Calculated properties

mercury beryllium telluride Hg3BeTe4 [#121]; the study of doping limits (r²SCAN, against HSE06's band edges); n-type doping limit (E_CBM − EF): -0.08 eV; VBM-referenced Fermi energy at the hole-doping limit: -0.30 eV
mercury zinc telluride HgZn2Te3 [#36]; the study of doping limits (r²SCAN+rVV10, against HSE06's band edges); n-type doping limit (E_CBM − EF): 0.36 eV; VBM-referenced Fermi energy at the hole-doping limit: -0.47 eV